First-principles data

r2SCAN+D4 gives ZrAt2 (P63/mmc) a cell volume V of 204.7 Å³ and a number of formula units Z of 2.
DFT-PBEsol predicts that Al5N3As2 (R3m) has a cell volume V (hexagonal axes) of 425.4 Å³ and a number of atoms in the cell of 30.